Simulation summary

Q: What does SCAN give for orthorhombic Y2GaGe (Amm2)?
A: The unit cell volume is 183.7 Å³ and the number of atoms in the cell is 8.

Task: estimate the HSE06 result for rhombohedral calcium zirconate (R3c).
Answer: conventional cell volume (hexagonal axes) 395.4 Å³ and number of formula units Z 6